{"formula": "CdMg2GeS4", "sg": "Cm", "case": "+1% biaxial strain in the (001) plane", "xc": "r2SCAN+rVV10", "average volume per atom [Å3/atom]": 19}